DFT results

At the r²SCAN level, Rh<sub>2</sub>Ga<sub>2</sub>Ge (P-3m1, no. 164) shows a cell volume of 77.55 Å³ and a number of atoms in the cell of 5.
At the r2SCAN+U+rVV10 level, CoMnO2 (Pna21) shows a unit-cell volume (Z = 4) of 199.7 Å³.
At the PBE level, TiNbCN (P4/mmm, no. 123) shows a unit cell volume of 41.99 Å³ and a number of formula units Z of 1.
According to r²SCAN, Y<sub>2</sub>AlSi<sub>2</sub> (Immm, no. 71) has a unit cell volume of 203.7 Å³ and a number of formula units Z of 2.
At the BEEF-vdW level, SrAuSF (P4/nmm) shows a unit cell volume of 158.1 Å³ and a number of formula units Z of 2.
At the PET-OMAD-S (machine-learned potential) level, Li2PbGeS4 (I-42m) shows a volume of the conventional unit cell of 324.2 Å³ and a number of formula units Z of 2.
According to HSE06, CuAg<sub>3</sub>Cd<sub>2</sub>Ge<sub>2</sub>S<sub>4</sub>Se<sub>4</sub> (C2, no. 5) has a unit-cell volume (Z = 2) of 769.6 Å³.
At the r²SCAN level, hexagonal YGaO<sub>3</sub> (P6<sub>3</sub>cm, no. 185) shows a volume of the conventional unit cell of 369.8 Å³ and a number of formula units Z of 6.
According to MACE-MPA-0+D3(BJ) (machine-learned potential), Zn2InGa3O8 (Cm) has a unit cell volume of 319.7 Å³ and a number of formula units Z of 2.
According to PET-MAD-S 1.6 (machine-learned potential), ordered AlAs<sub>0.5</sub>Sb<sub>0.5</sub> (P3m1, no. 156) has a unit cell volume (4 atoms) of 104.8 Å³ and a volume per atom of 26.19 Å³.
At the PBEsol level, GeS (R3m, no. 160) shows a unit cell volume (hexagonal axes) of 115.2 Å³ and a number of atoms in the cell of 6.
According to PBEsol, Au<sub>3</sub>CuSi<sub>4</sub> (P2/m, no. 10) has a cell volume V (8 atoms) of 134.8 Å³.
At the r²SCAN level, Li<sub>2</sub>TmCuO<sub>4</sub> (C2/m, no. 12) shows a volume of the conventional unit cell of 165.9 Å³, a number of formula units Z of 2 and a volume per atom of 10.37 Å³.
At the PET-OMat-S (machine-learned potential) level, MnPtSb (P-43m, no. 215) shows a volume of the unit cell (12 atoms) of 248.1 Å³.
According to r²SCAN, YRh<sub>3</sub>Si<sub>2</sub> (Imma, no. 74) has a volume of the conventional unit cell of 377.0 Å³, a number of formula units Z of 4 and a volume per atom of 15.71 Å³.
At the PBEsol level, Li<sub>2</sub>CuBiS<sub>4</sub> (I-42m, no. 121) shows a volume of the conventional unit cell (Z = 2) of 335.6 Å³.